Computed values

ZnPt2RhO6 (space group Cmmm, orthorhombic) by r²SCAN => bulk modulus 218 GPa
Ba7In10 (space group R-3m, rhombohedral) by r²SCAN => bulk modulus 29 GPa
Cu13Al3 (space group Amm2, orthorhombic) by r²SCAN => bulk modulus 152 GPa
Pb3Cd2S5 (space group R-3m, rhombohedral) by MACE-MPA-0 (machine-learned potential) => bulk modulus 58 GPa
C10H15Br2N3Zn (space group P-1) by r2SCAN+rVV10 => bulk modulus 11 GPa
In6PAs2Sb3 (space group P3m1, trigonal) by PBEsol => bulk modulus 49 GPa
Sc3Ag4Al2 (space group C2/m) by r²SCAN => bulk modulus 87 GPa
Hf2GaGe (space group P21/m, monoclinic) by r²SCAN => bulk modulus 138 GPa
Rb3CuSe2 (space group R-3c) by r2SCAN+rVV10 => bulk modulus 19 GPa
Y4Ag2GaAl (space group R-3m, rhombohedral) by r²SCAN => bulk modulus 71 GPa
MgCd5S2Te4 (space group P3m1, trigonal) by PET-OMAD-S (machine-learned potential) => bulk modulus 43 GPa
ThHfPd6 (space group P63/mmc, hexagonal) by r²SCAN => bulk modulus 170 GPa